RbScInSe3 [C2/m] was studied in DFT-HSE06, where its conventional cell volume equals 829.4 Å³ and its number of formula units Z equals 4.
hexagonal SnFe2La [P63/mmc] was studied in MACE-MPA-0 (machine-learned potential), where its conventional cell volume (Z = 2) equals 175.6 Å³.
Within WC, orthorhombic MoYN3 [Ama2] is found to have a conventional cell volume of 289.3 Å³ and a number of formula units Z of 4.
Within LAK, γ-CuBr [F-43m] is found to have a conventional cell volume of 193.0 Å³ and a number of atoms in the cell of 8.
Within DFT-r2SCAN, tetragonal DyPS4 [I41/acd] is found to have a conventional cell volume of 2191 Å³ and a number of formula units Z of 16.
tetragonal Bi4ScZr3Cd4 [I-42m] was studied in DFT-r2SCAN, where its conventional cell volume equals 611.6 Å³ and its number of atoms in the cell equals 24.
Within PET-MAD-S 1.6 (machine-learned potential), trigonal InAlN2 [P3m1] is found to have a conventional cell volume of 51.50 Å³ and a number of formula units Z of 1.
Within DFT-r2SCAN, Sr4Ca3Sn3N2 [Cmmm] is found to have a conventional cell volume of 651.6 Å³ and a number of atoms in the cell of 24.
orthorhombic ordered Zr0.75Ti0.25O2 [Immm] was studied in MACE-MPA-0 (machine-learned potential), where its conventional cell volume (24 atoms) equals 304.0 Å³.
monoclinic Rh10ScZr [C2/m] was studied in DFT (LDA), where its conventional cell volume (24 atoms) equals 339.0 Å³ and its volume per atom equals 14.13 Å³.
Within DFT-PBEsol, monoclinic LaRb2CsF6 [C2/m] is found to have a conventional cell volume of 477.2 Å³ and a number of atoms in the cell of 20.
rhombohedral BiRbS2 [R-3m] was studied in r2SCAN+rVV10, where its conventional cell volume (hexagonal axes, 12 atoms) equals 339.8 Å³.
Within vdW-DF3-opt1, tetragonal Cu2S [P43212] is found to have a conventional cell volume of 170.9 Å³ and a number of formula units Z of 4.
Within DFT-r2SCAN, CdAl2GeN4 [Pmn21] is found to have a conventional cell volume of 187.2 Å³ and a number of formula units Z of 2.
tetragonal Fe2GeSi [P4/mmm] was studied in DFT-r2SCAN, where its conventional cell volume equals 43.64 Å³ and its number of formula units Z equals 1.
cubic ordered Hg0.75Zn0.25S [P-43m] was studied in DFT-r2SCAN, where its conventional cell volume (8 atoms) equals 193.8 Å³.
hexagonal ZnCdRb2Sb2 [P-6m2] was studied in BEEF-vdW, where its conventional cell volume equals 230.1 Å³, its number of formula units Z equals 1 and its volume per atom equals 38.36 Å³.
BaCd3O4 [Cmmm] was studied in mBEEF, where its conventional cell volume equals 243.4 Å³ and its number of atoms in the cell equals 16.
cubic CdPo [F-43m] was studied in HSE06+D3, where its conventional cell volume equals 290.8 Å³ and its number of formula units Z equals 4.
rocksalt NbC [Fm-3m] was studied in DFT-PBE, where its conventional cell volume equals 90.25 Å³ and its number of formula units Z equals 4.
Janus SnSSe [P3m1] was studied in r2SCAN+D3(BJ), where its conventional cell volume (Z = 1) equals 73.61 Å³ and its volume per atom equals 24.54 Å³.
Within DFT-PBEsol, rhombohedral BiLiO3 [R32] is found to have a conventional cell volume (hexagonal axes, Z = 12) of 712.5 Å³ and a volume per atom of 11.87 Å³.
ScRhH6 [R-3m] was studied in DFT-r2SCAN, where its conventional cell volume (hexagonal axes, 24 atoms) equals 175.3 Å³.
Within DFT-r2SCAN, Li2RhAl [F-43m] is found to have a conventional cell volume of 211.2 Å³ and a number of atoms in the cell of 16.
orthorhombic Ir12Pa4K5Si12 [Cmmm] was studied in r2SCAN+rVV10, where its conventional cell volume (Z = 2) equals 1531 Å³.
monoclinic TiSi2 [P21/m] was studied in DFT-HSE06, where its conventional cell volume (6 atoms) equals 84.04 Å³.
orthorhombic NbLa4Se2S [Fmmm] was studied in DFT-r2SCAN, where its conventional cell volume equals 1809 Å³ and its number of formula units Z equals 8.
trigonal V4Ga2O9 [P-3c1] was studied in DFT-r2SCAN, where its conventional cell volume equals 297.6 Å³ and its number of formula units Z equals 2.
Within DFT-HSE06, rhombohedral Hf2Y [R-3m] is found to have a conventional cell volume (hexagonal axes, Z = 3) of 232.0 Å³ and a volume per atom of 25.78 Å³.
TlHClF [Ima2] was studied in optB86b-vdW, where its conventional cell volume (Z = 4) equals 331.4 Å³.
Within DFT-r2SCAN, KAlO(TeO3) [Cmc21] is found to have a conventional cell volume of 454.4 Å³ and a number of formula units Z of 4.
CsCl-type RhIn [Pm-3m] was studied in AM05, where its conventional cell volume equals 32.46 Å³ and its number of atoms in the cell equals 2.